First-principles data

We ran PBEsol, harmonic on PbMgTeO6 (P312) (element: Te) and found that its ω_upper/ω_lower for the first phonon band gap (PBEsol, 1 if none) is 1, its harmonic ZPVE at the GGA-PBEsol level is 67.9 meV atom⁻¹, its vibrational contribution to the entropy at T = 298 K from DFT-PBEsol is 166.5 J/(mol K), its isochoric heat capacity at T = 298 K from harmonic lattice dynamics (DFT-PBEsol) is 170.1 J/(mol K) and its average Te vibrational frequency (PBEsol) is 240 1/cm. When NP-LaPtSn (element: Sn) is calculated with PBEsol, harmonic, the ω_upper/ω_lower for the first phonon band gap (PBEsol, 1 if none) is 1.08, the harmonic ZPVE at the GGA-PBEsol level is 19.1 meV atom⁻¹, the vibrational contribution to the entropy at T = 298 K from DFT-PBEsol is 134.7 J/(mol K), the average Sn vibrational frequency (PBEsol) is 129 1/cm, the PBEsol average force constant of tin is 130 N/m and the one-dimensional root mean square displacement of tin atoms at 0 K (PBEsol) is 0.0366 angstrom. We ran PBEsol, harmonic on CaGe2Pd2 (I4/mmm) (element: Ge) and found that its ω_upper/ω_lower for the first phonon band gap (PBEsol, 1 if none) is 1.04, its harmonic ZPVE at the GGA-PBEsol level is 26.6 meV atom⁻¹, its vibrational contribution to the entropy at T = 298 K from DFT-PBEsol is 187.5 J/(mol K), its average Ge vibrational frequency (PBEsol) is 168 1/cm, its PBEsol average force constant of germanium is 137 N/m and its one-dimensional root mean square displacement of germanium atoms at 0 K (PBEsol) is 0.043 angstrom. When La3CuCl3 (Pm-3m) is calculated with PBEsol, harmonic, the ω_upper/ω_lower for the first phonon band gap (PBEsol, 1 if none) is 1.44, the harmonic ZPVE at the GGA-PBEsol level is 22.4 meV atom⁻¹, the vibrational contribution to the entropy at T = 298 K from DFT-PBEsol is 297.5 J/(mol K) and the isochoric heat capacity at T = 298 K from harmonic lattice dynamics (DFT-PBEsol) is 168.7 J/(mol K). When half-Heusler TiNiSn (F-43m) (element: Sn) is calculated with PBEsol, harmonic, the ω_upper/ω_lower for the first phonon band gap (PBEsol, 1 if none) is 1.21, the harmonic ZPVE at the GGA-PBEsol level is 36.8 meV atom⁻¹, the vibrational contribution to the entropy at T = 298 K from DFT-PBEsol is 86.4 J/(mol K), the isochoric heat capacity at T = 298 K from harmonic lattice dynamics (DFT-PBEsol) is 69.0 J/(mol K), the average Sn vibrational frequency (PBEsol) is 152 1/cm and the one-dimensional root mean square displacement of tin atoms at 298 K (PBEsol) is 0.067 angstrom. We ran PBEsol, harmonic on Be4MnNi3 (I4/mmm) (element: Be) and found that its ω_upper/ω_lower for the first phonon band gap (PBEsol, 1 if none) is 1.66, its harmonic ZPVE at the GGA-PBEsol level is 65.2 meV atom⁻¹, its vibrational contribution to the entropy at T = 298 K from DFT-PBEsol is 144.8 J/(mol K), its average Be vibrational frequency (PBEsol) is 482 1/cm, its PBEsol average force constant of beryllium is 128 N/m and its one-dimensional root mean square displacement of beryllium atoms at 0 K (PBEsol) is 0.0652 angstrom. When CSbSc2 (P6_3/mmc) is calculated with PBEsol, harmonic, the ω_upper/ω_lower for the first phonon band gap (PBEsol, 1 if none) is 1.23, the harmonic ZPVE at the GGA-PBEsol level is 49.7 meV atom⁻¹ and the vibrational contribution to the entropy at T = 298 K from DFT-PBEsol is 100.0 J/(mol K). When Ge2C (I41/amd) (element: Ge) is calculated with PBEsol, harmonic, the ω_upper/ω_lower for the first phonon band gap (PBEsol, 1 if none) is 1.62, the harmonic ZPVE at the GGA-PBEsol level is 58.7 meV atom⁻¹, the vibrational contribution to the entropy at T = 298 K from DFT-PBEsol is 68.7 J/(mol K), the isochoric heat capacity at T = 298 K from harmonic lattice dynamics (DFT-PBEsol) is 59.7 J/(mol K), the average Ge vibrational frequency (PBEsol) is 205 1/cm and the one-dimensional root mean square displacement of germanium atoms at 298 K (PBEsol) is 0.082 angstrom. When InLi2Rh (F-43m) is calculated with PBEsol, harmonic, the ω_upper/ω_lower for the first phonon band gap (PBEsol, 1 if none) is 1.61, the harmonic ZPVE at the GGA-PBEsol level is 42.5 meV atom⁻¹ and the vibrational contribution to the entropy at T = 298 K from DFT-PBEsol is 114.8 J/(mol K). We ran PBEsol, harmonic on BaLi2Zn2 (R-3m) (element: Ba) and found that its ω_upper/ω_lower for the first phonon band gap (PBEsol, 1 if none) is 1.18, its harmonic ZPVE at the GGA-PBEsol level is 32.2 meV atom⁻¹, its vibrational contribution to the entropy at T = 298 K from DFT-PBEsol is 186.5 J/(mol K), its isochoric heat capacity at T = 298 K from harmonic lattice dynamics (DFT-PBEsol) is 115.0 J/(mol K) and its average Ba vibrational frequency (PBEsol) is 59 1/cm. We ran PBEsol, harmonic on thorium brannerite (ThTi2O6) (element: Th) and found that its ω_upper/ω_lower for the first phonon band gap (PBEsol, 1 if none) is 1, its harmonic ZPVE at the GGA-PBEsol level is 66.1 meV atom⁻¹, its vibrational contribution to the entropy at T = 298 K from DFT-PBEsol is 178.2 J/(mol K), its isochoric heat capacity at T = 298 K from harmonic lattice dynamics (DFT-PBEsol) is 171.9 J/(mol K), its average Th vibrational frequency (PBEsol) is 113 1/cm and its one-dimensional root mean square displacement of thorium atoms at 298 K (PBEsol) is 0.082 angstrom. When Nb3Ti (Cmcm) is calculated with PBEsol, harmonic, the ω_upper/ω_lower for the first phonon band gap (PBEsol, 1 if none) is 1, the harmonic ZPVE at the GGA-PBEsol level is 27.6 meV atom⁻¹, the vibrational contribution to the entropy at T = 298 K from DFT-PBEsol is 141.6 J/(mol K) and the isochoric heat capacity at T = 298 K from harmonic lattice dynamics (DFT-PBEsol) is 95.2 J/(mol K).